First-principles data

[r²SCAN+rVV10] FeAlSb6 (C2/m): nearest-neighbour Fe–Sb distance = 2.53 Å, nearest-neighbour Al–Sb distance = 2.74 Å
[r²SCAN+rVV10] RbCdInBi2 (P2/m), (111) surface: specific surface energy = 0.39 J/m2
[optB88-vdW] Sc5Hf3N8 (R-3m), As-on-N substitution (next to 3 Hf and 3 Sc), 1 in 16: D(E) averaged from about 0.4 eV below to about 0.4 eV above EF = 0.219 states/eV per atom
[r²SCAN+rVV10] SbOSe (C2): Bader partial charge averaged over Sb sites = 1.66 e, Bader partial charge averaged over O sites = -1.26 e, Bader partial charge averaged over Se sites = -0.39 e